First-principles data

cubic Li4HF3 (Pm-3m), neutral F vacancy, relative to the pure elements, supercell of 32 atoms / DFT (LDA) (remark: doubtful: it includes the strain energy of another functional's geometry) / E_form: 7.23 eV